DFT results

melt-quenched amorphous Ge–Si–Te (43 at.% Ge, 19 at.% Si and 38 at.% Te) was studied in r²SCAN+rVV10 (remark: a learned potential made the glass; this method failed its lab check; its conductivities tend to be low), where its thermal conductivity at room temperature from Allen-Feldman theory equals 0.175 W/(m·K) and its thermal diffusivity α at room temperature equals 0.129 mm²/s. amorphous Hf54La46 oxide was studied in r²SCAN+rVV10 (remark: a learned potential made the glass; this method failed its lab check; its conductivities tend to be low), where its thermal conductivity at room temperature from Allen-Feldman theory equals 0.752 W/(m·K) and its thermal diffusivity α at room temperature equals 0.328 mm²/s. Within r²SCAN+rVV10, melt-quenched amorphous Ge–As–Te (11 at.% Ge, 16 at.% As and 73 at.% Te) (remark: a learned potential made the glass; this method failed its lab check; its conductivities tend to be low) is found to have a thermal conductivity at room temperature from Allen-Feldman theory of 0.130 W/(m·K) and a thermal diffusivity α at room temperature of 0.111 mm²/s. Within r²SCAN+rVV10, melt-quenched amorphous Zr-La-O-N (cation ratio Zr:La = 90:10, N/(N+O) = 0.39) (remark: a learned potential made the glass; this method failed its lab check; its conductivities tend to be low) is found to have a thermal conductivity at room temperature from Allen-Feldman theory of 0.932 W/(m·K) and a thermal diffusivity α at room temperature of 0.400 mm²/s.